At the r2SCAN level, a dilute Si dopant in θ-TaN (space group P-6m2) (remark: it replaces Ta) shows a ΔH_sol at saturation of 4.15 eV.
At the r2SCAN level, a dilute Ni solute in Mo2C (space group P-31m) (remark: it replaces Mo) shows a ΔH_sol at saturation of 1.00 eV and a volume change of -3.4 Å³ per solute atom.
At the r2SCAN level, a dilute P dopant in CoFe2Ge (space group F-43m) (remark: it replaces Ge) shows a ΔH_sol at saturation of 0.36 eV and a volume change of -4.2 Å³ per solute atom.
According to r2SCAN, a dilute Rh dopant in GaTa3C2 (space group P6_3/mmc) (remark: it replaces Ga) has a ΔH_sol at saturation of 1.86 eV and a volume change of 2.3 Å³ per solute atom.